Calculated properties

* Ag2NiInF8 in P2/m, #10: r2SCAN+U density 5.21 g/cm³